Simulation summary

Compound	Symmetry	System	Functional	Remark	Result
monoclinic KCdFBrCl	No. 6	-	DFT (PBEsol)	doubtful	direction-averaged hole mass m_h (harmonic mean) 1.167 m0
orthorhombic CaGeO3 perovskite	-	O vacancy (V_O), site 8d at 0.21 0.54 0.71	r2SCAN with HSE06 band edges	-	unpaired-spin count for q = +2 0.00; unpaired-spin count for q = +1 1; unpaired-spin count for q = 0 0.00
rhombohedral Ar	No. 166	-	r2SCAN+D3(BJ)-ATM	-	volume 37 A^3/atom
tetragonal MgCdTe2	No. 122	H in an interstitial position (H_i)	r2SCAN+rVV10 with HSE06 band edges	-	E(1+/1−) - E_VBM 1.19 eV; E_CBM - E(1+/1−) 1.26 eV
tetragonal Ta2NiIr	No. 139	-	DFT (r2SCAN)	-	real dielectric function ε_1(633 nm) -1.2; ε″(633 nm) 33
CaBi2Se4	R-3m	-	r2SCAN's bands fitted to HSE06's (with spin-orbit coupling)	-	E_g used (HSE06+SOC) 0.58 eV
monoclinic CrNb2O6	No. 15	-	r2SCAN+U	-	C46 -12.7 GPa
monoclinic Na2VO2(PO4)	No. 14	-	DFT (r2SCAN)	-	average volume of sodium atoms by Bader partitioning 9.1 Å³; average volume of vanadium atoms by Bader partitioning 7.1 Å³; average volume of phosphorus atoms by Bader partitioning 2.9 Å³; average volume of oxygen atoms by Bader partitioning 17.4 Å³
BaLu2Te4	Pnma	(111) surface	DFT (PBEsol)	-	surface energy γ 0.6 J/m2
Ca2RuH6	Fm-3m	on the lattice of Sr2RuH6	WC	doubtful	direction-averaged hole mass m_h (harmonic mean) 8.950 m0
orthorhombic RbLiO	No. 62	-	G₀W₀@r2SCAN	-	calculated G₀W₀ gap 4.83 eV
tetragonal Sc5AsP4	No. 87	-	DFT (r2SCAN)	-	C16 17.2 GPa